Simulation summary

Ca₃AuGa₂ in No. 65 / r2SCAN meta-GGA / ε2^inter(0.5 eV): 34 / ε2^inter(0.75 eV): 38 / ε2^inter(1 eV): 26 / ε2^inter(1.25 eV): 20 / ε2^inter(1.5 eV): 13 / ε2^inter(2 eV): 9.4
MgTiAuZn in F-43m / r2SCAN meta-GGA / ε2^inter(0.5 eV): 17 / ε2^inter(0.75 eV): 43 / ε2^inter(1 eV): 42 / ε2^inter(1.25 eV): 25 / ε2^inter(1.5 eV): 19 / ε2^inter(2 eV): 15
CoPd₂S₄ in No. 74 / r2SCAN meta-GGA / ε2^inter(0.5 eV): 22 / ε2^inter(0.75 eV): 15 / ε2^inter(1 eV): 23 / ε2^inter(1.25 eV): 27 / ε2^inter(1.5 eV): 23 / ε2^inter(2 eV): 18
CaMg₉Pt₂ in No. 141 / r2SCAN meta-GGA / ε2^inter(3 eV): 6.1 / ε2^inter(5 eV): 2.9
YSbTe in No. 139 / r²SCAN+rVV10 / ε2^inter(0.5 eV): 11 / ε2^inter(0.75 eV): 6.4 / ε2^inter(1 eV): 15 / ε2^inter(1.25 eV): 9.0 / ε2^inter(1.5 eV): 7.9 / ε2^inter(2 eV): 6.1
TaAuZn₂ in No. 99 / r2SCAN meta-GGA / ε2^inter(3 eV): 18 / ε2^inter(5 eV): 11
Nb₂VFe in No. 123 / r2SCAN meta-GGA / ε2^inter(3 eV): 21 / ε2^inter(5 eV): 15
HfTiZnC in No. 160 / r2SCAN meta-GGA / ε2^inter(3 eV): 15 / ε2^inter(5 eV): 12
La₃PdPt₂In₃ in No. 189 / r2SCAN meta-GGA / ε2^inter(0.5 eV): 52 / ε2^inter(0.75 eV): 27 / ε2^inter(1 eV): 22 / ε2^inter(1.25 eV): 26 / ε2^inter(1.5 eV): 27 / ε2^inter(2 eV): 18
Zr₆PdAl₂ in No. 189 / r2SCAN meta-GGA / ε2^inter(0.5 eV): 51 / ε2^inter(0.75 eV): 31 / ε2^inter(1 eV): 23 / ε2^inter(1.25 eV): 19 / ε2^inter(1.5 eV): 24 / ε2^inter(2 eV): 25
HfCu4Zn8 in I4/mmm / r2SCAN meta-GGA / ε2^inter(0.5 eV): 170 / ε2^inter(0.75 eV): 76 / ε2^inter(1 eV): 41 / ε2^inter(1.25 eV): 33 / ε2^inter(1.5 eV): 25 / ε2^inter(2 eV): 14
Ta₇Nb₅ in No. 65 / r2SCAN meta-GGA / ε2^inter(0.5 eV): 37 / ε2^inter(0.75 eV): 12 / ε2^inter(1 eV): 8.7 / ε2^inter(1.25 eV): 9.5 / ε2^inter(1.5 eV): 9.4 / ε2^inter(2 eV): 9.3
BaCuSnAs₂ in No. 12 / r²SCAN+rVV10 / ε2^inter(3 eV): 14 / ε2^inter(5 eV): 9.7
HfZrRh in No. 63 / r2SCAN meta-GGA / ε2^inter(3 eV): 17 / ε2^inter(5 eV): 9.4
Sc₂MgZr in No. 160 / r2SCAN meta-GGA / ε2^inter(0.5 eV): 96 / ε2^inter(0.75 eV): 56 / ε2^inter(1 eV): 54 / ε2^inter(1.25 eV): 37 / ε2^inter(1.5 eV): 28 / ε2^inter(2 eV): 14
Ni₃Be₂Si₂ in No. 160 / r2SCAN meta-GGA / ε2^inter(3 eV): 7.5 / ε2^inter(5 eV): 13